r2SCAN+rVV10 predicts that Sr2GaBi5 in I4mm has an energy above the hull (EAH) of 87 meV per atom, an atomization energy per atom of 2.92 eV atom⁻¹, a density of states at the Fermi energy of 0.52 per eV per atom, a bare Sommerfeld coefficient of 9.84 mJ/(mol K²), a D<sub>calc</sub> of 8.64 g/cc and an energy of formation including the spin-orbit interaction of -0.472 eV atom⁻¹.
r2SCAN+rVV10 gives orthorhombic Hg<sub>2</sub>SnI<sub>2</sub> in Cmmm, #65 an energy above the hull (EAH) of 62 meV per atom, an atomization energy per atom of 1.82 eV atom⁻¹, a density of states at the Fermi energy of 0.07 per eV per atom, a bare Sommerfeld coefficient of 0.85 mJ/(mol K²), a D<sub>calc</sub> of 7.14 g/cc and an energy of formation including the spin-orbit interaction of -0.227 eV atom⁻¹.
DFT (r2SCAN) gives tetragonal Mo<sub>2</sub>MnSnN in P4/mmm, #123 an energy above the hull (EAH) of 128 meV per atom, an atomization energy per atom of 4.65 eV atom⁻¹, a density of states at the Fermi energy of 0.53 per eV per atom, a bare Sommerfeld coefficient of 6.25 mJ/(mol K²), a D<sub>calc</sub> of 8.99 g/cc and an energy of formation including the spin-orbit interaction of -0.145 eV atom⁻¹.
DFT (r2SCAN) gives Ti3AlC2 in P63/mmc an electron–phonon coupling constant λ of 0.19, a Σλ_ν/λ for the three lowest phonon branches (ν = 1–3) of 14 %, a superconducting transition temperature of 0.00 K, an anisotropic superconducting transition temperature of 0.00 K, a phonon-enhanced Sommerfeld coefficient of 5.1 mJ/(K² mol of formula units) and a N(E<sub>F</sub>) for both spins of 0.30 per eV per atom. In experiments on it, the Sommerfeld coefficient is 4.5 mJ/(mol K²) (MAX phase, low-temperature heat capacity).
harmonic phonons in HSE06 (as a correction to r2SCAN's) predicts that cubic SrLa<sub>2</sub>O<sub>4</sub> in Fd-3m, #227 has a vibrational entropy at 298 K (HSE06) of 187.6 J/(mol K), a lattice heat capacity at 298 K from HSE06 harmonic phonons of 152.6 J/(mol K), an ω<sub>upper</sub>/ω<sub>lower</sub> of the lowest phonon gap (HSE06, 1 if none) of 1.16, a HSE06 highest zone-center phonon frequency without the non-analytical correction of 493 cm⁻¹, a minimum phonon frequency ω<sub>min</sub> from the HSE06 hybrid functional (negative if imaginary, otherwise 0) of 0 cm⁻¹ and a lowest zone-center optical phonon frequency (HSE06, imaginary shown as negative) of 62 cm⁻¹.
DFT (r2SCAN) predicts that tetragonal ZrTi<sub>2</sub>Ga<sub>5</sub> in I4/mmm, #139 has an energy above the hull (EAH) of 17 meV per atom, an atomization energy per atom of 4.20 eV atom⁻¹, a density of states at the Fermi energy of 0.43 per eV per atom, a bare Sommerfeld coefficient of 8.00 mJ/(mol K²) and a D<sub>calc</sub> of 6.85 g/cc.
a learned potential, harmonic, at constant volume, without any electrons' part, on a structure that the potential relaxed and DFT didn't gives TlCrO3 in Pnma a harmonic phonon heat capacity at 298 K calculated with a machine-learned potential of 96.5 J/(mol K).
DFT (r2SCAN) predicts that BaB2S6 in Cmce has a heat capacity at constant volume (50 K) of 45.9 J/(mol K), a heat capacity at constant volume (100 K) of 91.8 J/(mol K), a heat capacity at constant volume (200 K) of 146.7 J/(mol K), a heat capacity at constant volume (298 K) of 177.3 J/(mol K), a heat capacity at constant volume (600 K) of 209.7 J/(mol K) and a heat capacity at constant volume (1000 K) of 218.7 J/(mol K).
DFT (r2SCAN) predicts that cubic MnCoSb in Fm-3m, #225 has a lattice vibrational entropy at 50 K of 7.2 J/(mol K), a lattice vibrational entropy at 100 K of 28.8 J/(mol K), a lattice vibrational entropy at 200 K of 67.5 J/(mol K), a lattice vibrational entropy at 298 K of 94.5 J/(mol K), a lattice vibrational entropy at 600 K of 144.9 J/(mol K) and a lattice vibrational entropy at 1000 K of 182.7 J/(mol K).
DFT (r2SCAN) predicts that YPd3As2 in C2/m has an energy above the hull (EAH) of 9 meV per atom, an atomization energy per atom of 4.54 eV atom⁻¹, a density of states at the Fermi energy of 0.42 per eV per atom, a bare Sommerfeld coefficient of 5.88 mJ/(mol K²) and a D<sub>calc</sub> of 8.70 g/cc.
DFT (r2SCAN) gives amorphous Fe71B23C6 (remark: a learned potential made the glass) a phonon entropy at 300 K of 2.73 k_B per atom and a zero-point energy per atom of 54.5 meV per atom.
DFT (r2SCAN) gives orthorhombic Ca<sub>2</sub>Pt<sub>2</sub>Cu in Immm, #71 an energy above the hull (EAH) of 0.0 meV per atom, an atomization energy per atom of 4.71 eV atom⁻¹, a density of states at the Fermi energy of 0.33 per eV per atom, a bare Sommerfeld coefficient of 3.90 mJ/(mol K²), a D<sub>calc</sub> of 8.74 g/cc and an energy of formation including the spin-orbit interaction of -0.799 eV atom⁻¹.